Calculated properties

r2SCAN+rVV10 shifted to the HSE06 gap predicts that Rb3SbS3 (space group P213) has a direct absorption onset at α = 10 μm⁻¹ of 3.67 eV, a direct absorption coefficient at 589 nm of 0.00 per μm and a theoretical maximum power conversion efficiency of a 0.5 μm thick solar cell from direct absorption of 0.6 %.

r2SCAN shifted to the HSE06 gap predicts that SnHfEuRaO₆ (space group No. 216) has a direct absorption onset at α = 10 μm⁻¹ of 4.33 eV, a direct absorption coefficient at 589 nm of 0.00 per μm and a theoretical maximum power conversion efficiency of a 0.5 μm thick solar cell from direct absorption of 0.1 %.

r2SCAN shifted to the HSE06 gap gives rocksalt potassium hydride a direct absorption onset at α = 10 μm⁻¹ of 4.59 eV, a direct absorption coefficient at 589 nm of 0.00 per μm and a theoretical maximum power conversion efficiency of a 0.5 μm thick solar cell from direct absorption of 0.0 %.

r2SCAN shifted to the HSE06 gap gives PtRbO₂ (space group No. 63) a direct absorption onset at α = 10 μm⁻¹ of 1.67 eV and a theoretical maximum power conversion efficiency of a 0.5 μm thick solar cell from direct absorption of 29.3 %.

r2SCAN+U+rVV10 shifted to the HSE06 gap gives Fe2TiCl8 (space group C2/m) a direct absorption onset at α = 10 μm⁻¹ of 1.82 eV and a theoretical maximum power conversion efficiency of a 0.5 μm thick solar cell from direct absorption of 19.9 %.

r2SCAN shifted to the HSE06 gap + spin-orbit coupling gives AlTlO₂ (space group No. 227) a direct absorption onset at α = 10 μm⁻¹ of 4.06 eV, a direct absorption coefficient at 589 nm of 0.00 per μm and a theoretical maximum power conversion efficiency of a 0.5 μm thick solar cell from direct absorption of 1.3 %.

r2SCAN shifted to the HSE06 gap predicts that ordered KHg₀.₅Zn₀.₅F₃ (space group No. 225) has a direct absorption onset at α = 10 μm⁻¹ of 6.11 eV, a direct absorption coefficient at 589 nm of 0.00 per μm and a theoretical maximum power conversion efficiency of a 0.5 μm thick solar cell from direct absorption of 0.0 %.